With r2SCAN, harmonic, we obtain for MoZn<sub>5</sub> (No. 164) (element: Zn) an RMS displacement of Zn along one axis at 298 K (r2SCAN) of 0.09 Å.